DFT results

1. Li3MgPdAu3 (R-3m): r2SCAN meta-GGA unit-cell volume (hexagonal axes) 364.1 Å³, number of formula units Z 3, volume per atom 15.17 Å³